DFT results

BaCaHgSb$_{2}$ (space group Cmc2$_{1}$); r2SCAN+rVV10; calculated E$_{g}$^dir 0.41 eV; calculated E$_{g}$^SOC 0.25 eV
RuPd$_{2}$In$_{3}$ (space group P4/mmm); r2SCAN; bulk modulus B 148 GPa